Computed values

Crystal; Space group; Theory; Result
AlMg2NbO6; R3, #146; r2SCAN meta-GGA; cell volume V (hexagonal axes, 30 atoms) 305.4 Å³
Al3Mo; Immm, #71; r2SCAN meta-GGA; "cell volume V 119.8 Å³; number of atoms in the cell 8"